r2SCAN+rVV10 gives Ca(111) on Li3PO4(110) (lithiophosphate structure) an interfacial distance of 2.19 Å.